DFT results

r2SCAN+U run on MnTe₂O₅ (P4₂/nbc, #133) finished: hole mass (along c) = 19 m_e